DFT results

According to r2SCAN, F6HHgNa2 (Pnnm, No. 58) has an energy above hull of 40 meV/atom, a cohesive energy of 3.08 eV/atom, a density of 4.53 g/cm³ and a formation energy with spin-orbit coupling of -2.065 eV/atom.

According to r2SCAN, BaSe2O5 (P21/c) has an energy above hull of 0.0 meV/atom, a cohesive energy of 4.25 eV/atom and a density of 4.74 g/cm³.

According to r2SCAN, KLi2S6Sb3 (C2/m, No. 12) has an energy above hull of 70 meV/atom, a cohesive energy of 3.19 eV/atom, a density of 3.62 g/cm³ and a formation energy with spin-orbit coupling of -0.738 eV/atom.

At the r2SCAN level, KNaSi2O5 (P21/c) shows an energy above hull of 0.0 meV/atom, a cohesive energy of 5.57 eV/atom and a density of 2.70 g/cm³.

At the r2SCAN level, Y2GeS5 (P21/c) shows an energy above hull of 45 meV/atom, a cohesive energy of 4.97 eV/atom and a density of 3.96 g/cm³.

According to r2SCAN+rVV10, C22H18CdN8O8 (P-1, No. 2) has an energy above hull of 347 meV/atom, a cohesive energy of 4.98 eV/atom and a density of 1.93 g/cm³.

According to r2SCAN+rVV10, C10H11Cl4GaN2 (Cmc21) has an energy above hull of 172 meV/atom, a cohesive energy of 4.62 eV/atom and a density of 1.75 g/cm³.

At the r2SCAN+rVV10 level, AsAuRb2S4 (P21/m, No. 11) shows an energy above hull of 0.0 meV/atom, a cohesive energy of 3.38 eV/atom, a density of 4.22 g/cm³ and a formation energy with spin-orbit coupling of -0.767 eV/atom.

According to r2SCAN+U, Ac4CuO7 (C2/m, No. 12) has an energy above hull of 5 meV/atom, a density of 8.93 g/cm³ and a formation energy with spin-orbit coupling of -3.222 eV/atom.

At the r2SCAN+U+rVV10 level, NaIn2TiBr6 (P-1) shows an energy above hull of 23 meV/atom and a density of 4.29 g/cm³.

At the r2SCAN+U+rVV10 level, Cl5CuK2Mn (Cmc21, No. 36) shows an energy above hull of 17 meV/atom and a density of 2.89 g/cm³.

At the r2SCAN+rVV10 level, BaSb2F12 (P-1) shows an energy above hull of 0.0 meV/atom, a cohesive energy of 4.17 eV/atom, a density of 4.86 g/cm³ and a formation energy with spin-orbit coupling of -2.931 eV/atom.